First-principles data

| formula | symmetry | system | theory | result |
|---|---|---|---|---|
| Ir<sub>2</sub>AgTi | P4/mmm | in the TiAgAl<sub>2</sub> lattice | PBEsol | lowest zone-center optical phonon frequency (negative if imaginary) 31.24 cm-1; basal-plane resistivity due to electron-phonon scattering at 300 K 42.47 micro-ohm cm; phonon contribution to the c-axis resistivity at 300 K 61.97 micro-ohm cm; electron-phonon mass enhancement parameter λ 0.578; electron mean free path λ (300 K) 2.781 nm |
| NbTaSi | P3m1 | - | r2SCAN | lowest zone-center optical phonon frequency (negative if imaginary) 137.2 cm-1; basal-plane resistivity due to electron-phonon scattering at 300 K 18.72 micro-ohm cm; phonon contribution to the c-axis resistivity at 300 K 29.14 micro-ohm cm; electron-phonon mass enhancement parameter λ 0.439; electron mean free path λ (300 K) 7.657 nm |
| InGaPSb | R3m | - | PBEsol | lowest zone-center optical phonon frequency (negative if imaginary) 47.28 cm-1 |
| rock-salt LaSe | Fm-3m | +0.5% biaxial strain in the (001) plane | PET-OMat-S (machine-learned potential) | lowest zone-center optical phonon frequency (negative if imaginary) 170.4 cm-1 |